r2SCAN run on cubic YSn3 finished: ⟨V_Bader⟩(Y) = 17.1 Å3, ⟨V_Bader⟩(Sn) = 28.8 Å3
r2SCAN+rVV10 run on trigonal Sr2LaSe3 in P-3m1, No. 164 finished: Fermi-level density of states = 0.29 per eV per atom
rev-vdW-DF2 run on Y2HfP3 in P-3m1 finished: average volume per atom = 20.6 A^3/atom
r2SCAN+rVV10 with HSE06 band edges run on P63/mmc Tl(10-10) on I41/amd HfSiO4(100) (remark: this method failed a lab check: a barrier's change between two metals on one substrate) finished: electron injection barrier = 2.30 eV, hole injection barrier = 4.99 eV
r2SCAN run on In2Ga2As3Sb in Amm2 finished: lowest zone-centre optic mode frequency (negative when imaginary) = 37.56 1/cm
r2SCAN+rVV10 with HSE06 band edges run on ZnSnSbAs in Cc, O on Sb's site finished: (+1/−1) transition level above the valence band = 0.14 eV, (+1/−1) transition level below the conduction band = 0.38 eV
r2SCAN+rVV10 run on monoclinic InGa2Te3 in C2/m, No. 12 finished: formation energy per atom = -0.30 eV atom⁻¹
r2SCAN+rVV10 run on monoclinic C3H9AlCl2OSi in P21/c, No. 14 finished: Al-site Vzz = 2.22 ×10²¹ V/m², EFG asymmetry parameter η at the Al site = 0.05, abs(CQ) for Al = 7.86 MHz, highest ν_NQR(Al) = 2.36 MHz, Si-site Vzz = 8.31 ×10²¹ V/m², EFG asymmetry parameter η at the Si site = 0.06
PBEsol run on orthorhombic Sr2La2NiTa2N7 in Immm, No. 71 finished: crystal density = 7.41 g/cc, energy above the convex hull of competing phases = 59 meV per atom, Fermi-level density of states = 0.15 per eV per atom
r2SCAN run on PtCoO2 delafossite, Zr substitutional on Pt, sublattice concentration 1/7 finished: DOS within ~0.4 eV of EF = 0.284 states/eV per atom
r2SCAN shifted to the HSE06 gap run on melilite-type SrGdAl3O7 in Cmm2, No. 35 finished: a-axis refractive index at 589 nm = 1.74, index of refraction along b at a wavelength of 589 nm = 1.72, nc(589 nm) = 1.72
PBEsol run on cubic La6In2O in Fm-3m, No. 225 finished: elastic shear modulus = 27 GPa, E = 66 GPa